DFT results

Q: What does r2SCAN give for ordered CuI0.5Cl0.5 [I-42d]?
A: The hole effective mass in the ab plane is 1.4 m_0 and the hole effective mass along the c axis is 1.5 m_0.

Q: What does HSEsol give for a (10-10) film of Zr8NO2 (about 12 Å thick (on the ordered crystal's own axes), with Se for the outermost O)?
A: The E_vac − E_F is 3.4 eV.

Task: estimate the r2SCAN result for Ba2Ir3PdSb4 [P-4m2].
Answer: CIELAB lightness L* 70, color coordinate a* 1, colour coordinate b* 6 and C*_ab 6

Task: estimate the r2SCAN result for Y3Ni2Ga9 [Immm].
Answer: shear modulus G 64.1 GPa, elastic modulus 157 GPa, lateral contraction ratio ν 0.22, ρ_calc 6.91 g/cm^3, K 93.1 GPa and elastic anisotropy (universal index) 0.25

Task: estimate the r2SCAN result for La2MgCu3Zn4 [P-4m2] (remark: metallic, and in good metals electrons carry most of the heat).
Answer: bulk-to-shear modulus ratio 4.71, longitudinal speed of sound 3.74 km s⁻¹, sound velocity v_T (shear mode) 1.52 km s⁻¹, Debye velocity 1.72 km s⁻¹, θ_D 192 K and amorphous limit of the lattice thermal conductivity 0.53 W/(m·K)

Q: What does r2SCAN+U give for CsNiCr2O8 [P-1]?
A: The volume is 16 Å3/atom.

Task: estimate the r2SCAN+U result for Ra2CoB6O12 [R-3].
Answer: principal EFG component V_zz at the Ra site 16.2 ×10²¹ V/m², η of the EFG at Ra 0.03, principal EFG component V_zz at the Co site 8.85 ×10²¹ V/m², η of the EFG at Co 0.44, unsigned quadrupole coupling constant (QCC) of Co 89.9 MHz and highest ν_NQR(Co) 18.9 MHz

Q: What does r2SCAN+rVV10 give for Al6O [P3m1]?
A: The compression modulus is 105 GPa.

Task: estimate the GFN1-xTB (tight binding) result for PbSiGe6 [I-4] (+3% biaxial strain in the (001) plane, other dimensions held).
Answer: lowest optical phonon frequency at Γ (imaginary shown as negative) 57.45 cm^-1

Task: estimate the r2SCAN-L result for SrGa2S4 [Fddd].
Answer: volume 24 Å3/atom

Q: What does r2SCAN give for Zr2TcIr [Fm-3m]?
A: The DOS at E_F is 0.22 per eV per atom.

Q: What does r2SCAN give for EuMgCd [P-62m]?
A: The average QTAIM charge of Eu is 1.11 e, the average QTAIM charge of Mg is 1.00 e and the average QTAIM charge of Cd is -2.11 e.

Q: What does r2SCAN give for UO3 [P2_12_12_1] (at 600 K)?
A: The cubic-to-harmonic force ratio in percent at classical thermal displacements is 22, the percent 4-phonon contribution to τ⁻¹ of heat-carrying phonons is 10 and the off-diagonal contribution to lattice thermal conductivity in percent is 25.

Task: estimate the r2SCAN with HSE06 band edges result for a La substitutional on Ca in tilasite (CaMg(AsO4)F) (in the growth that favours it most).
Answer: E_form (E_F at midgap) -0.34 eV

Task: estimate the HSE06 result for AgGeTe3 [Cc].
Answer: calculated E_g (direct) 1.37 eV, bandgap calculated with spin–orbit coupling (SOC) 0.95 eV and calculated minimum direct band gap with spin-orbit coupling 1.17 eV

Task: estimate the r2SCAN with HSE06 band edges result for a Li substitutional on Mg in Mg2HgCdS4 [I-42m] (in the growth that favours it most) (remark: further charges may be stable).
Answer: E_form (E_F at midgap) 0.40 eV